LaYCu (I4mm, #107); DFT (r2SCAN) (remark: metallic, and in good metals electrons carry most of the heat); B/G ratio 2.14; longitudinal acoustic velocity 3.57 km/s; transverse acoustic velocity 1.92 km/s; Debye velocity 2.14 km/s; T_Debye 212 K; minimal lattice thermal conductivity (k_min) 0.45 W/mK
Sr5YS6 (C2/m); r2SCAN+rVV10; shear modulus 40.3 GPa; Young modulus 99.2 GPa; ν 0.23; volumetric mass density 3.86 g cm⁻³; inverse volume compressibility 61.1 GPa; universal anisotropic index 0.74
zinc blende GeSi (F-43m, #216), vacant Si site (Va_Si), in the growth that favours it most; r2SCAN with HSE06 band edges; formation energy at the VBM for charge state -1 3.48 eV; formation energy at the VBM for charge state -2 4.07 eV; formation energy at the VBM for charge state -3 5.30 eV; formation energy at the VBM for charge state -4 7.18 eV
RuAl(110) bonded to Ta-terminated tungsten carbide-structured TaN(10−12); r2SCAN+rVV10; interfacial distance 2.01 Å
HoPd2Ge (Pnma); DFT (r2SCAN); average QTAIM atomic volume of Ho 15.8 Å^3; average QTAIM atomic volume of Pd 19.9 Å^3; average QTAIM atomic volume of Ge 16.2 Å^3
YPd4Ga6 (P-6m2); DFT (r2SCAN); elastic constant C11 149 GPa; elastic constant C12 112 GPa; elastic constant C13 108 GPa; elastic constant C33 164 GPa; elastic constant C44 36.8 GPa
Sr2HfPd3Sb4 (P-4m2, #115); DFT (r2SCAN); worst-axis resistivity scaling figure of merit ρ0 × λ 124 ×10⁻¹⁶ Ω m²
NaAuIn3Pb (P4/nmm, #129); DFT (r2SCAN); magnetization M 0.00 μB/atom
Sr2La2Cr3MoO12 (C2/m, #12); r2SCAN+U and HSE06; highest polar longitudinal optical phonon frequency 784 cm⁻¹
TiRhIr6 (Fm-3m, #225); DFT (r2SCAN); elastic constant C11 547 GPa; elastic constant C12 230 GPa; elastic constant C44 260 GPa
ThRhSi3 (I4mm, #107); DFT (r2SCAN) (remark: metallic, and in good metals electrons carry most of the heat); Wiedemann–Franz estimate of κe at room temperature 24 W/mK; B/G ratio 2.10; longitudinal acoustic velocity 5.36 km/s; transverse acoustic velocity 2.89 km/s; Debye velocity 3.23 km/s; T_Debye 370 K; minimal lattice thermal conductivity (k_min) 0.92 W/mK
reidite (zirconium orthosilicate); DFT (r2SCAN); ΔHf -3.35 eV/atom [measured: ZrSiO4 (zircon, I41/amd): formation enthalpy = -2033.4 kJ/mol]